Computed values

Within HSE, Ga substituting for Zn (site 2 of 2) in BeHgZn2Te4 (I-4) (1 in 10) is found to have an energy of substitution of 1.44 eV.
Within HSE, a germanium-on-gallium substitution in orthorhombic Zn2GaNO2 (Cmc2_1, orthorhombic) (site fraction 1/6) (remark: doubtful: it includes the strain energy of another functional's geometry) is found to have an energy of substitution of 1.64 eV.
A hafnium-on-ruthenium substitution in tetragonal RuAl2 (I4/mmm, tetragonal) (site fraction 1/9) was studied in r²SCAN, where its energy of substitution equals 3.57 eV.
Within GAM, Au substituting for Pt in BaMgPt2Zn (I-4m2) (1 in 10) (remark: doubtful: it includes the strain energy of another functional's geometry) is found to have an energy of substitution of 0.36 eV.
Within r²SCAN, a bismuth-on-tellurium substitution (next to 3 Ge and 3 Sb) in monoclinic GeSb2Se2Te2 (Cm, monoclinic) (site fraction 1/12) (remark: doubtful: it includes the strain energy of another functional's geometry) is found to have an energy of substitution of 0.69 eV.
Within SevenNet-l3i5+D3(BJ) (machine-learned potential), an antimony-on-tellurium substitution (site 3 of 3) in trigonal W2Mo2S5Te3 (P3m1, trigonal) (site fraction 1/9) is found to have an energy of substitution of 0.19 eV.
Within HSE, Br substituting for C in Al4CO4 (Cmc21) (1 in 6) is found to have an energy of substitution of 5.19 eV.
A thallium-on-aluminum substitution in cubic Fe2Al3Si (Fd-3m, cubic) (site fraction 1/12) was studied in r2SCAN+rVV10, where its energy of substitution equals 2.31 eV.
A lutetium-on-lanthanum substitution (next to 4 Ag and 8 Si) in orthorhombic La2AgSi3 (Fmmm, orthorhombic) (site fraction 1/8) was studied in GGA-PBEsol, where its energy of substitution equals 0.65 eV.
A sulfur-on-arsenic substitution (site 2 of 2) in tetragonal ordered InAs0.75Sb0.25 (P-4m2, tetragonal) (site fraction 1/12) was studied in mBEEF (remark: doubtful: it includes the strain energy of another functional's geometry), where its energy of substitution equals -0.22 eV.